DFT results

Nd3N2S [P-3m1]
functional: r²SCAN, for the best-conducting or the mean polarisation
photon energy for an interband contribution of 1 to the imaginary permittivity (light polarized along the best-conducting direction or polarization-averaged): 0.79 eV
energy of the first plasmon for the polarisation of highest conductivity or averaged over polarisations: 1.76 eV